Computed values

Mg0.3125Zn0.6875O/Mg0.25Cd0.125Zn0.625O on GaN(0001)
functional: HSE06 + SOC
electron barrier from the first layer into the second layer: -0.435 eV
computed bandgap of the first layer: 3.14 eV
computed bandgap of the second layer: 2.66 eV

Mn2Co2Ir2AlSi (P-4m2)
functional: r2SCAN
atomic volume: 12.5 Å³/atom

SrGa<sub>4</sub>O<sub>7</sub> (001)/Ag<sub>2</sub>SiO<sub>3</sub> (001) stack
functional: r²SCAN+rVV10
work of separation: 1.79 J/m²
shortest film–substrate distance: 1.82 Å
dipole-induced potential shift at the interface: -0.171 eV

Fe<sub>2</sub>Pt<sub>3</sub>Au (P4/mmm)
functional: r2SCAN
imaginary part of the dielectric constant due to interband transitions at 0.5 eV: 44
imaginary part of the dielectric constant due to interband transitions at 0.75 eV: 28
imaginary part of the dielectric constant due to interband transitions at 1 eV: 23
imaginary part of the dielectric constant due to interband transitions at 1.25 eV: 26
imaginary part of the dielectric constant due to interband transitions at 1.5 eV: 26
imaginary part of the dielectric constant due to interband transitions at 2 eV: 26